triclinic ordered CuIn0.5Al0.5SeS (P1), negative charge carriers (e⁻)
functional: r²SCAN + SOC
remark: The undoped crystal's own electrons and holes change the coefficient by 10 μV/K or more up to 10¹⁸ per cm³ at 900 K, and the second set's often at heavier doping and lower temperature too. Those values hang on the gap, and on giving electrons and holes the same relaxation time. r2SCAN usually makes a gap too narrow. HSE06 gives these bands a gap of 1.71 eV
thermopower at 300 K for a doping level of 1e+18 cm⁻³: -261 μV K⁻¹
thermopower at 300 K for a doping level of 1e+19 cm⁻³: -100 μV K⁻¹
thermopower at 300 K for a doping level of 1e+20 cm⁻³: -28 μV K⁻¹